Computed values

With DFT-r2SCAN, we obtain for BaAuSn [Imm2, #44] a volume of the conventional unit cell of 352.6 Å³ and a number of atoms in the cell of 12.
With DFT-HSE06, we obtain for ZnLaPt2Al2 [P-3m1, #164] a volume of the conventional unit cell of 114.3 Å³ and a number of atoms in the cell of 6.